Computed values

Pb5Se2Te3 in Immm, orthorhombic
functional: CHGNet 0.3.0 (machine-learned potential)
volume of the conventional unit cell: 667.1 Å³
number of formula units Z: 2

Er7In9O24 in R-3, rhombohedral
functional: DFT (LDA)
volume of the conventional unit cell (hexagonal axes, 120 atoms): 1583 Å³
volume per atom: 13.19 Å³